Calculated properties

## AgHfTe (P4/nmm)
DFT (r2SCAN) results
remark: the magnetic order is undecided
net magnetic moment: 0.37 μB/formula unit